Crystal  Theory  Result
Fd-3m Si(100) on Fm-3m CaO(100)  r²SCAN+rVV10  ideal work of separation (W_sep) 0.843 J/m^2; shortest nearest-neighbour distance across the interface 1.69 Å; interface dipole 2.66 eV
LuRh2(110)/WC(10-10)  r²SCAN+rVV10  ideal work of separation (W_sep) 3.95 J/m^2; shortest nearest-neighbour distance across the interface 1.91 Å; interfacial contact potential -1.26 eV
P-43m Cu3TaSe4(110) on I-42d CuGaSe2(110)  r²SCAN+rVV10  ideal work of separation (W_sep) 0.652 J/m^2; shortest nearest-neighbour distance across the interface 2.31 Å; interface dipole -0.188 eV
SrPd5(0001)/NiSi2(110)  r²SCAN+rVV10  ideal work of separation (W_sep) 3.63 J/m^2; shortest nearest-neighbour distance across the interface 2.28 Å; interfacial contact potential 0.379 eV